Computed values

## BaSr4O5 (C2/m)
PET-OMAD-S (machine-learned potential) results
remark: without LO-TO splitting
maximum zone-center phonon frequency (no LO-TO splitting): 403 cm⁻¹

## TiTa3Nb2 (Cmmm), face: (1 1 0)
DFT-PBEsol results
average surface energy of the equilibrium crystal shape: 2.43 J m⁻²
flatness of the Wulff polyhedron: 1.01
Wulff shape elongation: 1
sphericity Ψ of the equilibrium particle shape: 0.96
formation energy E_f of 5 nm NPs: 0.360 eV/atom
proportion of the equilibrium crystal habit covered by {110} faces: 7 %

## CuAuAl2Se4 (I-42m)
DFT (r2SCAN) results
phonon cut-off frequency ν_max: 400 cm⁻¹
ω_LO,max at Γ: 400 cm⁻¹
average phonon frequency ⟨ω⟩: 172 cm⁻¹
Debye temperature θ_D from the average phonon frequency: 330 K
max. phononic bandgap width: 95 cm⁻¹
phonon zero-point energy E_ZP: 32.0 meV per atom

## C16H36N4NiO4P2S4 (P-1)
r2SCAN+rVV10 shifted to the HSE06 gap results
refractive index at 589 nm in a direction 33° from the a axis: 1.60
refractive index at 589 nm for light polarized at 44° to b: 1.73
n(589 nm) at 46° from c: 1.80

## CaFe6Ga6 (Immm)
DFT (r2SCAN) results
shear modulus: 67 GPa
modulus of elasticity: 167 GPa

## ScOCl (Pmmn), Cl on the O site
r2SCAN+rVV10 with HSE06 band edges results
remark: further charges may be stable
E_ZPL (hole capture, initial charge 0): 4.30 eV
mean phonon energy ħω for hole capture at q = 0: 41 meV
E_em (radiative h⁺ capture, initial charge 0): 2.79 eV
full width at half maximum of the emission band at room temperature for hole capture at charge 0: 0.72 eV

## MnCl2·H2O (Pnma)
r2SCAN+U+rVV10 results
calculated density: 2.56 g/cm3

## Li7Sn3 (P21/m)
DFT (r2SCAN) results
elastic constant C11: 59.6 GPa
elastic constant C12: 19.8 GPa
elastic constant C13: 17.6 GPa
elastic constant C22: 79.3 GPa
elastic constant C23: -7.0 GPa
elastic constant C33: 88.0 GPa

## YCu2ScTe4 (P2/m), holes
HSE06+SOC results
maximum S²σ/τ at room temperature for abs(S) ≥ 100 μV/K: 3.2 ×10¹⁰ W/(m K² s)

## CuMn3Cl8 (C2/m)
r2SCAN+U+rVV10 results
in-plane effective electron mass m*_e,∥: 2.1 m_e
electron effective mass m_n* (density of states): 3.1 m_e
CB effective density of states at room temperature: 1.4e+20 cm^-3
ΔE to next CB (same spin): 3.49 eV
hole effective mass: 2.7 m_e
in-plane hole mass: 2.2 m_e

## wurtzite AlN (P63mc), Zn–vacancy complex (Zn(Al)–V(N))
hybrid DFT (HSE06) results
net magnetic moment of the defect with charge +2: 0 Bohr magnetons
net magnetic moment of the defect with charge +1: 1 Bohr magnetons
net magnetic moment of the defect with charge 0: 0 Bohr magnetons
net magnetic moment of the defect with charge -1: 1 Bohr magnetons
net magnetic moment of the defect with charge -2: 0 Bohr magnetons

## C4H4N2O10V4Zn (Cmcm)
r2SCAN+rVV10 results
J_s: 0.083 T

## Nb12PtZn3 (Pmmm)
DFT (r2SCAN) results
volume: 17.1 Å^3/atom

## V4Ru5Ge (P4/mmm)
DFT (r2SCAN) results
electric field gradient (EFG) V_zz at germanium nuclei: -4.78 ×10²¹ V/m²
quadrupole asymmetry parameter for germanium: 0.00
magnitude of the Ge quadrupole coupling constant: 22.7 MHz
highest Ge NQR frequency: 3.78 MHz

## BaMo3O10 (P21/c), N incorporated on the O sublattice, site 4e at 0.37 0.12 0.11
r2SCAN with HSE06 band edges results
number of unpaired electrons in the +3 charge state: 0.00
number of unpaired electrons in the +2 charge state: 1
number of unpaired electrons in the +1 charge state: 0.00
number of unpaired electrons in the -1 charge state: 0.00

## Ba5Sr7 (Pmm2)
DFT (r2SCAN) results
theoretical band gap: 0.00 eV